Computed values

Compound & Space group & Method & Polycrystalline longitudinal elastic wave velocity vl [km s⁻¹] & Polycrystalline shear wave velocity [km s⁻¹] & Debye temperature from elastic constants [K] \\
\hline
Rb2AgRhCl6 & Fm-3m & PET-OMat-S (machine-learned potential) & 3.473 & 1.694 & 190.4 \\
Ta3VC2 & Pm & DFT (PBEsol) & 5.748 & 3.196 & 451.4 \\